Formula & Space group & Case & Functional & Remark & Result \\
\hline
rhombohedral PbBi2HfO6 & R3 & - & MACE-MPA-0+D3(BJ) (machine-learned potential) & - & lowest Γ-point phonon frequency excluding acoustic modes (imaginary reported as negative) 67.54 cm-1 \\
rhombohedral Ta2MoN3 & R32 & - & PET-MAD-S 1.6 (machine-learned potential) & - & lowest Γ-point phonon frequency excluding acoustic modes (imaginary reported as negative) 185.0 cm-1 \\
rhombohedral Sn3N4 (tin(IV) nitride) & R-3m & - & DFT (LDA) & - & lowest Γ-point phonon frequency excluding acoustic modes (imaginary reported as negative) -69.63 cm-1 \\
Zr3C2 & R-3c & - & hybrid DFT (HSE06) & - & lowest Γ-point phonon frequency excluding acoustic modes (imaginary reported as negative) 146.4 cm-1 \\
tetragonal ordered Mg0.5Cd0.5GeAs2 & I-4 & pressure: 1 GPa & DFT (r2SCAN) & - & lowest Γ-point phonon frequency excluding acoustic modes (imaginary reported as negative) 57.28 cm-1 \\
trigonal ScLaPt2Al2 & P-3m1 & pressure: 12 GPa & rev-vdW-DF2 & - & lowest Γ-point phonon frequency excluding acoustic modes (imaginary reported as negative) 88.93 cm-1 \\
tetragonal ordered CdSe0.5Te0.5 & P-4m2 & - & DFT-PBEsol & - & lowest Γ-point phonon frequency excluding acoustic modes (imaginary reported as negative) 37.48 cm-1 \\
tetragonal AgCuHgSnTe4 & I-4 & pressure: 2 GPa & DFT-PBEsol & - & lowest Γ-point phonon frequency excluding acoustic modes (imaginary reported as negative) 22.99 cm-1 \\
NbW4 & I4/m & - & DFT-PBEsol & - & lowest Γ-point phonon frequency excluding acoustic modes (imaginary reported as negative) 144.4 cm-1 \\
tetragonal Cd4MnPd5 & P4/mmm & - & DFT-PBEsol & not the ground state & lowest Γ-point phonon frequency excluding acoustic modes (imaginary reported as negative) 48.84 cm-1 \\
trigonal MgAl2Si2 & P-3m1 & - & DFT-PBEsol & - & lowest Γ-point phonon frequency excluding acoustic modes (imaginary reported as negative) 132.9 cm-1 \\
tetragonal Rb2PdF5 & P4/mmm & pressure: 7.5 GPa & PET-MAD-S 1.6 (machine-learned potential) & - & lowest Γ-point phonon frequency excluding acoustic modes (imaginary reported as negative) 83.46 cm-1 \\
rhombohedral MgAcGeBr & R-3m & pressure: 1 GPa & HSE06+D3(BJ) & - & lowest Γ-point phonon frequency excluding acoustic modes (imaginary reported as negative) 40.15 cm-1 \\
cubic Ni3Si (trinickel silicide) & Pm-3m & under uniaxial strain of +2% in the [110] direction & rev-vdW-DF2 & - & lowest Γ-point phonon frequency excluding acoustic modes (imaginary reported as negative) 184.8 cm-1 \\
WC-type molybdenum phosphide & - & shear strain of +1.2% between the [11-20] and [0001] directions & optB88-vdW & - & lowest Γ-point phonon frequency excluding acoustic modes (imaginary reported as negative) 374.2 cm-1 \\
orthorhombic Nb3B4 & Immm & - & hybrid DFT (HSE06) & - & lowest Γ-point phonon frequency excluding acoustic modes (imaginary reported as negative) 202.2 cm-1 \\
tetragonal ordered InP0.4As0.4Sb0.2 & I-4m2 & - & DFT (r2SCAN) & - & lowest Γ-point phonon frequency excluding acoustic modes (imaginary reported as negative) 38.82 cm-1; Tr(κL)/3 at 300 K 15.15 W/m-K; 300 K lattice thermal conductivity (LTC) transverse to the c axis 17.46 W/m-K; directionally averaged lattice thermal conductivity at 300 K without isotope scattering 15.20 W/m-K \\
tetragonal BaCu2As2 & P4/nmm & shear strain of +3.6% between the [001] and [100] directions & hybrid DFT (HSE06) & - & lowest Γ-point phonon frequency excluding acoustic modes (imaginary reported as negative) 66.74 cm-1 \\
orthorhombic Y2AlN3 & Immm & +1.6% equibiaxial strain in (010) & DFT (r2SCAN) & - & lowest Γ-point phonon frequency excluding acoustic modes (imaginary reported as negative) -286.3 cm-1; direction-averaged optical dielectric constant 7.679; static refractive index n(0) averaged over directions 2.771 \\
rhombohedral TiF (titanium monofluoride) & R-3m & -1% equibiaxial strain in (0001) & r2SCAN+D3(BJ) & - & lowest Γ-point phonon frequency excluding acoustic modes (imaginary reported as negative) 135.6 cm-1 \\
hexagonal SrHSBr & P6_3mc & - & hybrid DFT (HSE06) & - & lowest Γ-point phonon frequency excluding acoustic modes (imaginary reported as negative) 12.04 cm-1 \\
rhombohedral Hf2V3Pt & R-3m & under uniaxial strain of -1.5% in the [0001] direction & hybrid DFT (HSE06) & - & lowest Γ-point phonon frequency excluding acoustic modes (imaginary reported as negative) 116.5 cm-1 \\
zinc-blende cadmium selenide & - & under uniaxial strain of +1.5% in the [110] direction & SevenNet-l3i5 (machine-learned potential) & - & lowest Γ-point phonon frequency excluding acoustic modes (imaginary reported as negative) 159.2 cm-1 \\
BaTiAs2O8 & C2/m & - & DFT (r2SCAN) & - & lowest Γ-point phonon frequency excluding acoustic modes (imaginary reported as negative) 52.33 cm-1; direction-averaged optical dielectric constant 3.519; static refractive index n(0) averaged over directions 1.876 \\